Simulation summary

nickel digermanide in Cmce, #64, shear strain of +2.25% between the [100] and [010] directions by vdW-DF-cx → electronic DOS in a window of about ±0.4 eV centered on the Fermi energy 0.369 states/eV per atom
cubic ZnS (110)/CaCN2 (01-12) interface by r2SCAN+rVV10 with HSE06 band edges → valence band discontinuity ΔEv (positive if higher in ZnS) 0.799 eV, conduction band discontinuity ΔEc (positive if higher in ZnS) -0.651 eV
CuPd7 in Fm-3m, #225 by DFT (r2SCAN) → bulk modulus 180 GPa
HgGe2Sn2Te5 in Imm2 by PET-OMAD-S (machine-learned potential) → frequency of the lowest Γ-point optical mode (negative values denote imaginary frequencies) -66.04 cm⁻¹
NbZr4N4 in I4/m, #87, lattice fixed to that of Ti4NbN4 by r2SCAN+SOC → calculated band-gap energy 0.00 eV
IrCoGe4 in P4/mmm, #123 by DFT (r2SCAN) → ΔHf -0.10 eV/atom
amorphous Si86P14 oxide by DFT (r2SCAN) (remark: a learned potential made the glass) → zero-frequency dielectric constant 3.925
chromic oxide in R-3c, #167 by r2SCAN+D4 → spin moment at the Cr site 2.34 μB; vs experiment: ordered moment = 2.76 μB (corundum, for Cr, extrapolated to 0 K)